DFT results

compound, symmetry, case, functional, defect formation energy at the valence band maximum (q = +1) [eV], defect formation energy at the valence band maximum (q = 0) [eV], defect formation energy at the valence band maximum (q = -1) [eV]
SrS2, I4/mcm, "As on S's site, in the growth that favours it most", r²SCAN with HSE06 band edges, 2.33, 2.35, 3.15